First-principles data

Q: What does PET-OMAD-S (machine-learned potential) give for In4SbP3 (space group P-43m)?
A: The average linear thermal expansion coefficient at room temperature is 6.407 ppm/K, the overall Grueneisen parameter (T = 300 K) is 0.787, the constant-pressure heat capacity (Cp) at room temperature is 185.68 J/(mol K) and the entropy at 298.15 K is 282.72 J/(mol K).

In experiments on Rh (Fm-3m), the linear thermal expansion coefficient is 8.5 10⁻⁶/K (electrodeposit), the Grüneisen parameter is 2.2 (fcc), the heat capacity is 25 J/(mol K) (at STP) and the standard entropy is 31.6 J/(mol K) (298.15 K).
Q: What does GGA-PBEsol give for Rh?
A: The average linear thermal expansion coefficient at room temperature is 7.642 ppm/K, the overall Grueneisen parameter (T = 300 K) is 2.286, the constant-pressure heat capacity (Cp) at room temperature is 24.69 J/(mol K) and the entropy at 298.15 K is 30.81 J/(mol K).

Task: estimate the PET-OMAD, quasi-harmonic to first order, at constant pressure (on a structure that the potential relaxed and DFT didn't) result for ScNi2Pb (space group Fm-3m).
Answer: heat capacity at constant pressure at 300 K by a learned potential 100.0 J/(mol K)

Q: What does GGA-PBEsol give for B3 BeSe?
A: The average linear thermal expansion coefficient at room temperature is 6.803 ppm/K, the overall Grueneisen parameter (T = 300 K) is 0.841, the constant-pressure heat capacity (Cp) at room temperature is 39.56 J/(mol K) and the entropy at 298.15 K is 43.20 J/(mol K).

Task: estimate the a learned potential, quasi-harmonic to first order, at constant pressure, on a structure that the potential relaxed and DFT didn't result for strontium osmium boride (SrOsB4) (space group Cmmm).
Answer: heat capacity at constant pressure at 300 K by a learned potential 102.6 J/(mol K)

As measured, AgInTe2 (I-42d) has a linear thermal expansion coefficient of 5.5 10⁻⁶/K.
Task: estimate the PET-OMAD-S (machine-learned potential) result for AgInTe2 (space group I-42d).
Answer: lowest zone-centre optic mode frequency (negative when imaginary) 32.53 1/cm, average linear thermal expansion coefficient at room temperature 11.06 ppm/K, overall Grueneisen parameter (T = 300 K) 1.088, constant-pressure heat capacity (Cp) at room temperature 98.32 J/(mol K) and entropy at 298.15 K 188.36 J/(mol K)

Task: estimate the PET-MAD, harmonic, on a structure that the potential relaxed and DFT didn't result for rhodium tin boride (Rh4SnB2) (space group I4/mcm) (element: Sn).
Answer: first phononic band gap edge ratio from a machine-learned interatomic potential (upper/lower, 1 when there is no gap) 1.34, zero-point energy from a machine-learned potential 48.3 meV/atom, MLIP vibrational entropy S_vib at 298 K 185.5 J/(mol K), average vibrational frequency of Sn from a machine-learning potential 170 1/cm, average Sn force constant (MLIP) 237 N/m and MLIP-predicted per-axis RMS thermal displacement of Sn atoms at 0 K 0.0328 Å

As measured, Ge (phase not stated) has a standard entropy of 7.432 cal/(mol K) (298 K, crystalline).
Q: What does PET-OMAD-S (machine-learned potential) give for hexagonal-diamond Ge (space group P6_3/mmc) (started as lonsdaleite)?
A: The entropy at 298.15 K is 33.19 J/(mol K).